## rhombohedral CsAcSe₂ [R-3m, #166]
the Bethe-Salpeter equation (on r2SCAN's bands) results
binding energy of the lowest singlet exciton by the Bethe-Salpeter equation: 0.392 eV
total oscillator strength of the first bright exciton: 2.74 per nm³

## Th2O2NF [R3m]
the Bethe-Salpeter equation (on r2SCAN's bands) results
binding energy of the lowest singlet exciton by the Bethe-Salpeter equation: 0.687 eV
height of the first bright exciton above the lowest singlet: 324 meV
height of the lowest singlet exciton above the lowest triplet: 91.5 meV

## CsCoTiO4 [P21/m]
the Bethe-Salpeter equation (on r2SCAN's bands) results
binding energy of the lowest singlet exciton by the Bethe-Salpeter equation: 1.229 eV
height of the first bright exciton above the lowest singlet: 800 meV
separation of the lowest singlet from the first that isn't dark: 800 meV
total oscillator strength of the first bright exciton: 0.17 per nm³
best-polarised oscillator strength of the first bright exciton: 0.5 per nm³
height of the lowest singlet exciton above the lowest triplet: 613.9 meV

## Rb2(NO2)(OH)·H2O [Pm]
the Bethe-Salpeter equation (on r2SCAN's bands) results
binding energy of the lowest singlet exciton by the Bethe-Salpeter equation: 4.295 eV
splitting between the lowest singlet and triplet excitons: 1050.9 meV

## AlO(OH) [Pmn21], gap: G0W0
the Bethe-Salpeter equation (on r2SCAN's bands) results
binding energy of the lowest singlet exciton by the Bethe-Salpeter equation: 0.537 eV
height of the first bright exciton above the lowest singlet: 0.000 meV
total oscillator strength of the first bright exciton: 1.84 per nm³
height of the lowest singlet exciton above the lowest triplet: 85.8 meV

## antifluorite dipotassium oxide
the Bethe-Salpeter equation (on r2SCAN's bands) results
binding energy of the lowest singlet exciton by the Bethe-Salpeter equation: 0.774 eV
height of the first bright exciton above the lowest singlet: 0.000 meV
separation of the lowest singlet from the first that isn't dark: 0.000 meV
total oscillator strength of the first bright exciton: 3.17 per nm³
best-polarised oscillator strength of the first bright exciton: 3.2 per nm³

## monoclinic Zr₂HS₃Br₃ [Cm, #8]
the Bethe-Salpeter equation (on r2SCAN's bands) results
binding energy of the lowest singlet exciton by the Bethe-Salpeter equation: 0.791 eV
height of the first bright exciton above the lowest singlet: 48 meV
total oscillator strength of the first bright exciton: 0.21 per nm³
best-polarised oscillator strength of the first bright exciton: 0.6 per nm³
height of the lowest singlet exciton above the lowest triplet: 125.4 meV

## HgAsO3 [P-31m]
the Bethe-Salpeter equation (on r2SCAN's bands) results
binding energy of the lowest singlet exciton by the Bethe-Salpeter equation: 0.186 eV
height of the first bright exciton above the lowest singlet: 0.000 meV
separation of the lowest singlet from the first that isn't dark: 0.000 meV
total oscillator strength of the first bright exciton: 0.49 per nm³
best-polarised oscillator strength of the first bright exciton: 1.5 per nm³

## K2Zn(N3)4 [I-42m], gap: G0W0
the Bethe-Salpeter equation (on r2SCAN's bands) results
binding energy of the lowest singlet exciton by the Bethe-Salpeter equation: 2.892 eV
height of the first bright exciton above the lowest singlet: 1834 meV
separation of the lowest singlet from the first that isn't dark: 376 meV
total oscillator strength of the first bright exciton: 0.68 per nm³
best-polarised oscillator strength of the first bright exciton: 1.0 per nm³
height of the lowest singlet exciton above the lowest triplet: 969.9 meV

## kieserite (MgSO₄·H₂O), gap: G0W0
the Bethe-Salpeter equation (on r2SCAN's bands) results
binding energy of the lowest singlet exciton by the Bethe-Salpeter equation: 1.177 eV
height of the first bright exciton above the lowest singlet: 623 meV
separation of the lowest singlet from the first that isn't dark: 623 meV
total oscillator strength of the first bright exciton: 0.21 per nm³
best-polarised oscillator strength of the first bright exciton: 0.6 per nm³
height of the lowest singlet exciton above the lowest triplet: 301.8 meV

## cubic Mg₂RuH₆ [Fm-3m, #225]
the Bethe-Salpeter equation (on r2SCAN's bands) results
binding energy of the lowest singlet exciton by the Bethe-Salpeter equation: 0.629 eV

## hexagonal barium oxide [P6₃/mmc, #194], gap: G0W0
the Bethe-Salpeter equation (on r2SCAN's bands) results
binding energy of the lowest singlet exciton by the Bethe-Salpeter equation: 0.383 eV
height of the first bright exciton above the lowest singlet: 322 meV
separation of the lowest singlet from the first that isn't dark: 322 meV
height of the lowest singlet exciton above the lowest triplet: 36.2 meV
experiment: BaO (Fm-3m): exciton binding energy 56 meV, or 0.056 eV

## KPHF5 [P4/nmm], gap: G0W0
the Bethe-Salpeter equation (on r2SCAN's bands) results
binding energy of the lowest singlet exciton by the Bethe-Salpeter equation: 2.608 eV
height of the first bright exciton above the lowest singlet: 40 meV
separation of the lowest singlet from the first that isn't dark: 40 meV
total oscillator strength of the first bright exciton: 2.09 per nm³
best-polarised oscillator strength of the first bright exciton: 6.3 per nm³
height of the lowest singlet exciton above the lowest triplet: 1078.7 meV

## hexagonal ScAlCO [P6₃mc, #186], gap: HSE06
the Bethe-Salpeter equation (on r2SCAN's bands) results
binding energy of the lowest singlet exciton by the Bethe-Salpeter equation: 0.220 eV
height of the first bright exciton above the lowest singlet: 28 meV
total oscillator strength of the first bright exciton: 0.45 per nm³
best-polarised oscillator strength of the first bright exciton: 1.3 per nm³
height of the lowest singlet exciton above the lowest triplet: 60.9 meV

## tetragonal Li₂SrTiO₄ [I-42m, #121]
the Bethe-Salpeter equation (on r2SCAN's bands) results
binding energy of the lowest singlet exciton by the Bethe-Salpeter equation: 1.839 eV
height of the first bright exciton above the lowest singlet: 168 meV
total oscillator strength of the first bright exciton: 0.56 per nm³
best-polarised oscillator strength of the first bright exciton: 1.7 per nm³
height of the lowest singlet exciton above the lowest triplet: 267.0 meV

## PbCl2-type stannous chloride
the Bethe-Salpeter equation (on r2SCAN's bands) results
binding energy of the lowest singlet exciton by the Bethe-Salpeter equation: 0.294 eV
height of the first bright exciton above the lowest singlet: 0.000 meV
total oscillator strength of the first bright exciton: 0.30 per nm³
best-polarised oscillator strength of the first bright exciton: 0.9 per nm³
height of the lowest singlet exciton above the lowest triplet: 203.2 meV

## beta-potassium borohydride, gap: G0W0
the Bethe-Salpeter equation (on r2SCAN's bands) results
binding energy of the lowest singlet exciton by the Bethe-Salpeter equation: 1.485 eV
height of the first bright exciton above the lowest singlet: 104 meV
separation of the lowest singlet from the first that isn't dark: 104 meV
total oscillator strength of the first bright exciton: 2.68 per nm³
best-polarised oscillator strength of the first bright exciton: 4.0 per nm³
height of the lowest singlet exciton above the lowest triplet: 461.1 meV

## Nb2OCl7 [Fmm2]
the Bethe-Salpeter equation (on r2SCAN's bands) results
binding energy of the lowest singlet exciton by the Bethe-Salpeter equation: 1.855 eV
height of the first bright exciton above the lowest singlet: 1322 meV
total oscillator strength of the first bright exciton: 0.12 per nm³
best-polarised oscillator strength of the first bright exciton: 0.3 per nm³
height of the lowest singlet exciton above the lowest triplet: 415.1 meV

## rhombohedral RbNaBr₂ [R-3m, #166]
the Bethe-Salpeter equation (on r2SCAN's bands) results
binding energy of the lowest singlet exciton by the Bethe-Salpeter equation: 0.795 eV
height of the first bright exciton above the lowest singlet: 0.000 meV
total oscillator strength of the first bright exciton: 2.49 per nm³
best-polarised oscillator strength of the first bright exciton: 7.5 per nm³
height of the lowest singlet exciton above the lowest triplet: 116.5 meV

## tetragonal titanium oxyfluoride [P4/mmm, #123]
the Bethe-Salpeter equation (on r2SCAN's bands) results
binding energy of the lowest singlet exciton by the Bethe-Salpeter equation: 0.962 eV
height of the first bright exciton above the lowest singlet: 60 meV
total oscillator strength of the first bright exciton: 9.53 per nm³
height of the lowest singlet exciton above the lowest triplet: 106.6 meV

## orthorhombic LiMg₂TcN₄ [Pmn2₁, #31], gap: HSE06
the Bethe-Salpeter equation (on r2SCAN's bands) results
binding energy of the lowest singlet exciton by the Bethe-Salpeter equation: 1.071 eV
height of the first bright exciton above the lowest singlet: 382 meV
separation of the lowest singlet from the first that isn't dark: 23 meV
total oscillator strength of the first bright exciton: 0.17 per nm³
best-polarised oscillator strength of the first bright exciton: 0.5 per nm³
height of the lowest singlet exciton above the lowest triplet: 272.5 meV

## RbSr3Sn3Cl13 [R3]
the Bethe-Salpeter equation (on r2SCAN's bands) results
binding energy of the lowest singlet exciton by the Bethe-Salpeter equation: 0.939 eV
height of the first bright exciton above the lowest singlet: 0.000 meV
separation of the lowest singlet from the first that isn't dark: 0.000 meV
total oscillator strength of the first bright exciton: 0.48 per nm³
best-polarised oscillator strength of the first bright exciton: 1.5 per nm³
height of the lowest singlet exciton above the lowest triplet: 755.3 meV

## cubic K₃TlCl₄ [Pm-3m, #221]
the Bethe-Salpeter equation (on r2SCAN's bands) results
binding energy of the lowest singlet exciton by the Bethe-Salpeter equation: 0.677 eV
height of the first bright exciton above the lowest singlet: 0.000 meV
total oscillator strength of the first bright exciton: 5.42 per nm³
best-polarised oscillator strength of the first bright exciton: 5.4 per nm³
height of the lowest singlet exciton above the lowest triplet: 370.1 meV

## triclinic Ba₃N₂O₂(OH)₄ [P-1, #2]
the Bethe-Salpeter equation (on r2SCAN's bands) results
binding energy of the lowest singlet exciton by the Bethe-Salpeter equation: 2.473 eV
height of the first bright exciton above the lowest singlet: 1048 meV
total oscillator strength of the first bright exciton: 0.25 per nm³
best-polarised oscillator strength of the first bright exciton: 0.7 per nm³
splitting between the lowest singlet and triplet excitons: 746.8 meV